Compound; Symmetry; Theory; Remark; Magnetic moment per formula unit [μB]
Er8AuAl7O24; P-1; r2SCAN0; 4f moments left out; 0.00
CeAu2Ga2; I4/mmm; PBEsol+SOC; another spin order may be lower; 0.73
In2TeSe5; P-1; r2SCAN+rVV10; -; 0.00
huntite-type LaSc3(BO3)4; -; r²SCAN; -; 0.00